DFT results

mercury gold aluminum selenide Hg2AuAlSe4 (I-42m, No. 121); HSE06; calculated least direct gap: 0.39 eV; calculated band gap with spin-orbit coupling: 0.32 eV; calculated least direct gap with spin-orbit coupling: 0.32 eV
Cs2MoCl4F2 (C2/m, No. 12); HSE06; calculated least direct gap: 2.02 eV